Computed values

Within r²SCAN, a film of Os on Ge(110) is found to have an interfacial energy of 1.85 J/m^2.

FeB4 on α-Ga2O3(0001) was studied in r²SCAN, where its interfacial energy equals 0.75 J/m^2.

a film of HfGe2 on 3C-SiC(110) was studied in r²SCAN, where its interfacial energy equals 1.86 J/m^2.

Within r²SCAN, a film of Sr on AlGaAs2(001) is found to have an interfacial energy of -2.26 J/m^2.

Within r²SCAN, ScGe on diamond(001) is found to have an interfacial energy of 3.48 J/m^2.

Pt5Ga3 on 6H-SiC(0001) was studied in r²SCAN, where its interfacial energy equals 0.79 J/m^2.

Within r²SCAN, a film of Y3Au2 on InGaP2(001) is found to have an interfacial energy of -1.39 J/m^2.

Within r²SCAN, a film of RhTe2 on AlGaSb2(001) is found to have an interfacial energy of 0.42 J/m^2.